With PET-OMAD-S (machine-learned potential), we obtain for Ga2Au2ScCa in P-3m1, trigonal a unit cell volume of 118.4 Å³ and a number of formula units Z of 1.